First-principles data

GaAl3N4 (space group R3m) by GGA-PBEsol => cell volume V (hexagonal axes) 257.0 Å³, number of atoms in the cell 24
Cr2AlC MAX phase (space group P63/mmc) by PBEsol, at 300 K with vibrations, on the crystal relaxed again in that => cell volume V (Z = 2) 87.20 Å³, volume per atom 10.90 Å³